| formula | space group | case | functional | result |
|---|---|---|---|---|
| CuWTa2 | P4/mmm, #123 | - | LDA | density of states within about 0.2 eV of the Fermi level 0.851 states/eV per atom; mean Fermi velocity 3.279 10⁵ m/s |
| HfZrN2 | R-3m, #166 | at the lattice parameters of ZrTiN2 | PBEsol | density of states within about 0.2 eV of the Fermi level 0.280 states/eV per atom; mean Fermi velocity 9.651 10⁵ m/s; shear modulus (Hill average) 206.1 GPa; Young's modulus (Hill average) 528.6 GPa; elastic constant C11 665.0 GPa; elastic constant C12 233.7 GPa |